Hf₃TaFe₄Sn₄ [P4̄3m, #215]
functional: r2SCAN
conventional cell volume (12 atoms): 234.4 Å³

Y₂HfPt₃Si₄ [P4̄m2, #115]
functional: r2SCAN
conventional cell volume: 180.5 Å³
number of formula units Z: 1

PdBi₄ [Im3̄m, #229]
functional: r²SCAN+rVV10
conventional cell volume: 300.9 Å³
number of formula units Z: 2

SrZrPI [R3m, #160]
functional: r2SCAN
conventional cell volume (hexagonal axes, Z = 3): 331.5 Å³

olivine LiFeAsO₄ [Pnma, #62]
functional: PBEsol
remark: not the ground state
conventional cell volume: 307.7 Å³
number of atoms in the cell: 28

ThNi [Cmcm, #63]
functional: r²SCAN+rVV10
conventional cell volume (Z = 4): 169.6 Å³

TiPtSi₂ [Pmn2₁, #31]
functional: MACE-MPA-0 (machine-learned potential)
conventional cell volume (Z = 2): 114.7 Å³

C10H22MgN4O16P4 [P-1]
functional: PET-OMAD-S+D3(BJ) (machine-learned potential)
conventional cell volume: 503.8 Å³
number of formula units Z: 1

MnTeO₃ [R3c, #161]
functional: r²SCAN+rVV10
conventional cell volume (hexagonal axes, Z = 6): 412.8 Å³

RuTi2C2N [P-3m1]
functional: PBEsol
conventional cell volume: 57.78 Å³
number of atoms in the cell: 6
volume per atom: 9.630 Å³

Ba₂Sb₃AsP₂ [P1, #1]
functional: HSE06
conventional cell volume: 247.1 Å³
number of formula units Z: 1

BaSr4O5 [C2/m]
functional: r²SCAN+D4
conventional cell volume: 357.3 Å³
number of atoms in the cell: 20

BaCaBi [I4/mmm]
functional: PBE
conventional cell volume: 471.8 Å³
number of atoms in the cell: 12

ZnAl₂S₄ [P2₁, #4]
functional: r2SCAN
conventional cell volume (Z = 2): 295.7 Å³
volume per atom: 21.12 Å³

Pb₂SrS₃ [P3̄m1, #164]
functional: r2SCAN
conventional cell volume: 162.6 Å³
number of atoms in the cell: 6
volume per atom: 27.10 Å³

LiBiO₃ [R3c, #161]
functional: r2SCAN
conventional cell volume (hexagonal axes): 346.8 Å³
number of atoms in the cell: 30

PbHg₃Br₈ [C2/m, #12]
functional: r²SCAN+rVV10
conventional cell volume: 764.9 Å³
number of formula units Z: 2

ZrSiO₄ [C2, #5]
functional: PET-OMat-S (machine-learned potential)
conventional cell volume: 403.1 Å³
number of formula units Z: 4

SrLaAlGeO₆ [R3, #146]
functional: r2SCAN
conventional cell volume (hexagonal axes): 329.1 Å³
number of formula units Z: 3

Ca₄SrO₅ [I4/m, #87]
functional: rigid-ion Morse (force field)
conventional cell volume (20 atoms): 285.2 Å³

NHCl [P2, #3]
functional: r²SCAN+rVV10
conventional cell volume (Z = 4): 189.1 Å³
volume per atom: 15.76 Å³

ZrTe₂ [R3̄m, #166]
functional: r²SCAN+D4
conventional cell volume (hexagonal axes): 293.9 Å³
number of atoms in the cell: 9

TiCu₃S₄ [P4̄3m, #215]
functional: r2SCAN
conventional cell volume: 161.4 Å³
number of atoms in the cell: 8

Sc₂AgGa₃ [Pmm2, #25]
functional: BEEF-vdW
conventional cell volume (6 atoms): 111.5 Å³

Zn2GeSiAs4 [P1]
functional: r2SCAN
conventional cell volume: 354.5 Å³
number of atoms in the cell: 16

Hf2RuGe2 [P4/mbm]
functional: PBEsol
conventional cell volume (10 atoms): 167.3 Å³

Mg₄Ir₂Pt [I4/mmm, #139]
functional: LDA
conventional cell volume: 210.3 Å³
number of atoms in the cell: 14

B8 BaO
functional: LDA
conventional cell volume (4 atoms): 78.10 Å³

MgCuGa [I4mm, #107]
functional: MACE-MPA-0 (machine-learned potential)
remark: doubtful: it relaxed to a cell whose proportions differ from the given one's by over 8%
conventional cell volume (6 atoms): 96.48 Å³

NaHg [Pm3̄m, #221]
functional: PBEsol
conventional cell volume: 48.74 Å³
number of atoms in the cell: 2
volume per atom: 24.37 Å³

MnFePt₂Ni₄ [C222, #21]
functional: HSE06
conventional cell volume: 209.5 Å³
number of atoms in the cell: 16

MgZr [P-3m1]
functional: AM05
conventional cell volume (4 atoms): 90.45 Å³